Calculated properties

According to PBEsol, WAl8 in I4/mmm has a unit-cell volume (18 atoms) of 282.8 Å³ and a volume per atom of 15.71 Å³.